Simulation summary

r2SCAN predicts that Fe8 Hf2 Sb3 Ti3 [Pm-3m] has a crystal density of 9.45 g/cc, an energy relative to competing phases of 192 meV atom⁻¹, a cohesive energy (E_coh) of 4.60 eV per atom and an electronic density of states at the Fermi level N(EF) of 0.47 per eV per atom.